Simulation summary

According to HSE06, hexagonal samarium cobalt gallium sulfide (Sm3CoGaS7) in P63, no. 173 (remark: 4f levels left out) has a calculated direct band gap of 1.97 eV.

At the GW (G0W0@r²SCAN) level, rhombohedral RhBO3 in R-3c, no. 167 shows a calculated direct band gap of 2.83 eV, a QP weight at the VBM of 0.72, a quasiparticle renormalization factor Z at the CBM of 0.73, a calculated fundamental gap including spin–orbit effects of 2.78 eV and a calculated Eg^dir (with SOC) of 2.78 eV.

At the r²SCAN+rVV10 level, hexagonal GdBr2F in P63/mmc, no. 194 shows a calculated direct band gap of 3.38 eV.

At the GW (G0W0@r²SCAN) level, tetragonal AgAl3As2Te2 in P-4m2, no. 115 shows a calculated direct band gap of 1.97 eV, a QP weight at the VBM of 0.78, a quasiparticle renormalization factor Z at the CBM of 0.80, a calculated fundamental gap including spin–orbit effects of 1.81 eV and a calculated Eg^dir (with SOC) of 1.85 eV.

At the HSE06 level, rhombohedral BiGeTe3 in R-3, no. 148 shows a calculated direct band gap of 1.04 eV and a calculated fundamental gap including spin–orbit effects of 0.37 eV.

According to HSE06, hexagonal NaSm3SiTe3S4 in P63, no. 173 (remark: 4f levels left out) has a calculated direct band gap of 2.06 eV.

At the HSE06 level, tetragonal lithium thallium calcium fluoride (LiTlCaF6) in P42nm, no. 102 shows a calculated direct band gap of 5.75 eV, a calculated fundamental gap including spin–orbit effects of 5.58 eV and a calculated Eg^dir (with SOC) of 5.73 eV.

At the HSE06 level, orthorhombic Zn5Te4S in Imm2, no. 44 shows a calculated direct band gap of 1.99 eV, a calculated fundamental gap including spin–orbit effects of 1.80 eV and a calculated Eg^dir (with SOC) of 1.80 eV.

At the HSE06 level, ZnWN2 in P63/mmc shows a calculated direct band gap of 2.39 eV and a calculated fundamental gap including spin–orbit effects of 0.95 eV.

At the r2SCAN level, rhombohedral silver magnesium fluoride (Ag6MgF8) in R-3, no. 148 shows a calculated direct band gap of 1.16 eV.

According to HSE06, trigonal sodium calcium plutonium chloride (NaCaPuCl6) in P-31c, no. 163 has a calculated direct band gap of 3.69 eV.

At the r²SCANh level, NaGaGe2O6 pyroxene shows a calculated direct band gap of 4.92 eV, a calculated fundamental gap including spin–orbit effects of 4.68 eV, a density of 4.90 g cm⁻³ and an E_hull (compound itself excluded from the hull) of -8 meV per atom.

According to HSE06, Li3Bi2PuSe6 in C2/m has a calculated direct band gap of 2.21 eV.

According to r2SCAN, CuF2 in Pbca has a calculated direct band gap of 1.80 eV.

In the lab, GaAs0.25Sb0.75 (alloy, F-43m) shows a band gap of 0.68 eV (polycrystal, 300 K, optical). According to HSE06, Ga4Sb3As in I-42m has a calculated direct band gap of 0.88 eV, a calculated fundamental gap including spin–orbit effects of 0.66 eV and a calculated Eg^dir (with SOC) of 0.66 eV.

According to HSE06, orthorhombic potassium indium bromide (KInBr4) in Pnna, no. 52 has a calculated direct band gap of 4.20 eV, a density of 3.39 g cm⁻³ and an E_hull (compound itself excluded from the hull) of -34 meV per atom.

At the HSE06 level, monoclinic K3BS3 in P21/c, no. 14 shows a calculated direct band gap of 3.80 eV and a calculated fundamental gap including spin–orbit effects of 3.73 eV.

According to HSE06, orthorhombic CsAsH2 in Pmmn, no. 59 has a calculated direct band gap of 2.55 eV and a calculated fundamental gap including spin–orbit effects of 2.53 eV.

According to HSE06, monoclinic potassium scandium neptunium selenide (K2ScNpSe4) in P2/m, no. 10 has a calculated direct band gap of 1.27 eV.

According to HSE06, monoclinic thallium iron chloride (TlFeCl3) in C2/m, no. 12 has a calculated direct band gap of 3.70 eV and a calculated fundamental gap including spin–orbit effects of 3.67 eV.

According to HSE06, cubic thulium gold antimonide (Tm3Au3Sb4) in I-43d, no. 220 (remark: 4f levels left out) has a calculated direct band gap of 1.17 eV, a calculated fundamental gap including spin–orbit effects of 0.88 eV and a calculated Eg^dir (with SOC) of 1.05 eV.

At the HSE06 level, monoclinic potassium scandium iridium oxide (K15Sc7Ir8O30) in Cm, no. 8 shows a calculated direct band gap of 3.60 eV, a calculated fundamental gap including spin–orbit effects of 3.58 eV, a density of 6.05 g cm⁻³ and an E_hull (compound itself excluded from the hull) of 38 meV per atom.

At the HSE06 level, triclinic Mn5Sb(PO4)6 in P1, no. 1 shows a calculated direct band gap of 2.66 eV and a calculated fundamental gap including spin–orbit effects of 2.63 eV.

At the HSE06 level, half-Heusler LuNiSb in F-43m shows a calculated direct band gap of 1.49 eV, a calculated fundamental gap including spin–orbit effects of 0.31 eV and a calculated Eg^dir (with SOC) of 1.36 eV.

At the HSE06 level, tetragonal lead manganese oxide (Pb2MnO4) in P-421c, no. 114 shows a calculated direct band gap of 2.69 eV and a calculated fundamental gap including spin–orbit effects of 2.42 eV.

At the r²SCAN+U level, monoclinic lanthanum nickel indium oxide (La2NiInO6) in P21/c, no. 14 shows a calculated direct band gap of 1.03 eV.

According to r²SCAN+rVV10, SrYCuTe3 in P21/m has a calculated direct band gap of 0.56 eV and a calculated fundamental gap including spin–orbit effects of 0.49 eV.

According to HSE06, tetragonal barium zinc titanium selenide (BaZnTiSe4) in P4/nbm, no. 125 has a calculated direct band gap of 2.97 eV and a calculated fundamental gap including spin–orbit effects of 2.62 eV.

According to HSE06, monoclinic LiLa(CN2)2 in P21/m, no. 11 has a calculated direct band gap of 4.37 eV and a calculated fundamental gap including spin–orbit effects of 4.27 eV.

According to HSE06, Fr2LiCeI6 in Fm-3m has a calculated direct band gap of 4.06 eV.

At the HSE06 level, PtTeCl2 in P21/m shows a calculated direct band gap of 2.33 eV, a calculated fundamental gap including spin–orbit effects of 2.12 eV and a calculated Eg^dir (with SOC) of 2.30 eV.

According to HSE06, tetragonal K2TeCl4 in I4/mmm, no. 139 has a calculated direct band gap of 3.09 eV, a calculated fundamental gap including spin–orbit effects of 2.97 eV and a calculated Eg^dir (with SOC) of 3.11 eV.